Simulation summary

1. La2Pd4Zn3In (space group P-4m2): r²SCAN interband part of Im ε(ω) at a photon energy of 0.5 eV 107, interband part of Im ε(ω) at a photon energy of 0.75 eV 65, interband part of Im ε(ω) at a photon energy of 1 eV 39, interband part of Im ε(ω) at a photon energy of 1.25 eV 23, interband part of Im ε(ω) at a photon energy of 1.5 eV 17, interband part of Im ε(ω) at a photon energy of 2 eV 11
2. Rb2PdI2Cl2 (space group Pmm2): r2SCAN+rVV10 m_e* 0.80 m0
3. MoCo3Si4 (space group R3), (10-10) in-plane biaxial strain of -3%: GGA-PBEsol D(E) averaged from about 0.2 eV below to about 0.2 eV above E_F 0.762 states/eV per atom, E_strain 26.85 meV atom⁻¹, average in-plane stress (tensile positive) -12.31 GPa
4. Ba2CaPd3Sb4 (space group P-4m2): r2SCAN+rVV10 G 23.2 GPa, Young's modulus (Y) 62.4 GPa, Poisson coefficient 0.34, mass per unit volume 7.06 g/cc, modulus of hydrostatic compression 66.5 GPa, universal elastic anisotropy index 0.11
5. LaPtAg2 (space group Cmcm): r²SCAN elastic stiffness constant C11 127 GPa, elastic stiffness constant C12 75.4 GPa, elastic stiffness constant C13 91.4 GPa, elastic stiffness constant C22 159 GPa, elastic stiffness constant C23 75.0 GPa, elastic stiffness constant C33 92.8 GPa
6. NaCa2Al2(PO4)2(OH)F4·2H2O (space group P2_1/m): r2SCAN+SOC SOC-induced valence-band spin splitting 0.00 meV, valence-band spin-splitting constant 0.00 eV Å, conduction-band spin splitting Δ_c 0.00 meV, conduction-band spin-splitting coefficient α 0.00 eV Å
7. CaSc3AsSe3 (space group Pm-3m): r²SCAN G 53 GPa, Young's modulus (Y) 130 GPa
8. LaMn4Si2 (space group Cmmm): r²SCAN bulk modulus 82 GPa